Simulation summary

Ho3Co11C4 (P6/mmm) / DFT (PBE) / unit cell volume: 205.9 Å³ / number of atoms in the cell: 18 / volume per atom: 11.44 Å³
monoclinic La2W3O12 (C2/c) / HSE06 hybrid DFT / unit cell volume (68 atoms): 1043 Å³
tetragonal BaCaNb2O6 (P4/mmm) / CHGNet 0.3.0 (machine-learned potential) / unit cell volume: 138.9 Å³ / number of formula units Z: 1
rhombohedral CsKTe (R-3m) / MACE-MPA-0 (machine-learned potential) / cell volume V (hexagonal axes, 18 atoms): 941.7 Å³